Computed values

* NiSnGe in Pnma, orthorhombic: r²SCAN bandwidth of hyperbolic dispersion 0.00 eV, average imaginary part of the interband relative permittivity (800–2500 nm) 26
* Sc4CPS2 in P2/m, monoclinic: r²SCAN bandwidth of hyperbolic dispersion 0.00 eV, average imaginary part of the interband relative permittivity (800–2500 nm) 1.1
* BaLaB12 in P4/mmm: r²SCAN bandwidth of hyperbolic dispersion 0.00 eV, average imaginary part of the interband relative permittivity (800–2500 nm) 3.1
* Sc3CuAu2Zn3 in P-62m: r²SCAN bandwidth of hyperbolic dispersion 0.00 eV, average imaginary part of the interband relative permittivity (800–2500 nm) 35
* TiTa3Nb3 in P21/m: r²SCAN bandwidth of hyperbolic dispersion 0.00 eV, average imaginary part of the interband relative permittivity (800–2500 nm) 35
* Y3Mg3PdCuZn in P-6, hexagonal: r²SCAN bandwidth of hyperbolic dispersion 0.00 eV, average imaginary part of the interband relative permittivity (800–2500 nm) 38
* Fe3Co in Cmcm, orthorhombic: r²SCAN bandwidth of hyperbolic dispersion 0.00 eV, average imaginary part of the interband relative permittivity (800–2500 nm) 26
* dibarium nitride in P-3m1, trigonal: r2SCAN+rVV10 bandwidth of hyperbolic dispersion 0.24 eV, average imaginary part of the interband relative permittivity (800–2500 nm) 3.9
* Sc4Ni2Ga5 in P2/m: r²SCAN bandwidth of hyperbolic dispersion 0.00 eV, average imaginary part of the interband relative permittivity (800–2500 nm) 44
* Mg5Ag6Sn in Cmmm, orthorhombic: r²SCAN bandwidth of hyperbolic dispersion 0.00 eV, average imaginary part of the interband relative permittivity (800–2500 nm) 42
* Ca2In3Ga2 in C2/m, monoclinic: r²SCAN bandwidth of hyperbolic dispersion 0.00 eV, average imaginary part of the interband relative permittivity (800–2500 nm) 41
* Ta2Nb5Ni6 in R-3m, rhombohedral: r²SCAN bandwidth of hyperbolic dispersion 0.00 eV, average imaginary part of the interband relative permittivity (800–2500 nm) 69